r2SCAN+U predicts that Li2Ni3RhO8 in C2/m has a total magnetic moment of 0.00 μB per formula unit.

r2SCAN0 gives Hf7RuO16 in R-3m a total magnetic moment of 2.00 μB per formula unit.

r2SCAN meta-GGA predicts that V6Si2AsSe6 in P1 has a total magnetic moment of 2.19 μB per formula unit.

r2SCAN meta-GGA gives ZrMnNi4 in F-43m a total magnetic moment of 5.11 μB per formula unit.

HSE06 hybrid DFT predicts that HfVS3Se in Pm (remark: another spin order may be lower) has a total magnetic moment of 1.00 μB per formula unit.

r2SCAN meta-GGA predicts that CaAgNiF6 in P-31c (remark: another spin order may be lower) has a total magnetic moment of 3.00 μB per formula unit.

DFT (PBEsol) predicts that HfVCr2N2 in Amm2 (remark: another spin order may be lower) has a total magnetic moment of 1.26 μB per formula unit.

r2SCAN meta-GGA gives Li2ZnO2 in Pc a total magnetic moment of 0.00 μB per formula unit.